Computed values

formula	space group	system	theory	remark	result
AlGeSe	R-3m	p-type transport	HSE06 with spin–orbit coupling	-	Seebeck coefficient at 600 K (doping 1e+18 per cm³) 483 μV/K; Seebeck coefficient at 600 K (doping 1e+19 per cm³) 288 μV/K; Seebeck coefficient at 600 K (doping 1e+20 per cm³) 128 μV/K
ordered Ba0.2Ca0.8Te	C2/m	p-type transport	HSE06 with spin–orbit coupling	-	Seebeck coefficient at 600 K (doping 1e+18 per cm³) 541 μV/K; Seebeck coefficient at 600 K (doping 1e+19 per cm³) 345 μV/K; Seebeck coefficient at 600 K (doping 1e+20 per cm³) 162 μV/K; Seebeck coefficient at 600 K (doping 1e+21 per cm³) 44 μV/K
Sr2Sc2O5	P4/mmm	electrons	HSE06 with spin–orbit coupling	-	Seebeck coefficient at 600 K (doping 1e+18 per cm³) -550 μV/K; Seebeck coefficient at 600 K (doping 1e+19 per cm³) -353 μV/K; Seebeck coefficient at 600 K (doping 1e+20 per cm³) -168 μV/K; Seebeck coefficient at 600 K (doping 1e+21 per cm³) -47 μV/K
CuSnIrS4	Imma	p-type transport	r²SCAN with spin–orbit coupling	The undoped crystal's own electrons and holes change the coefficient by 10 μV/K or more up to 10¹⁹ per cm³ at 900 K, and the second set's often at heavier doping and lower temperature too. Those values hang on the gap, and on giving electrons and holes the same relaxation time. r2SCAN usually makes a gap too narrow. HSE06 gives these bands a gap of 1.54 eV	Seebeck coefficient at 600 K (doping 1e+18 per cm³) 674 μV/K; Seebeck coefficient at 600 K (doping 1e+19 per cm³) 477 μV/K; Seebeck coefficient at 600 K (doping 1e+20 per cm³) 281 μV/K; Seebeck coefficient at 600 K (doping 1e+21 per cm³) 106 μV/K